Computed values

Formula	Symmetry	Method	n$_{o}$(589 nm)	c-axis refractive index at 589 nm	measured
14H-SiC	P3m1	r2SCAN shifted to the HSE06 gap	2.56	2.59	SiC (6H, P63mc): refractive index = 2.7553 (at 467 nm, along c, prism); SiC (hexagonal, P63mc): refractive index = 2.65 (at 589 nm, in the basal plane, 298 K)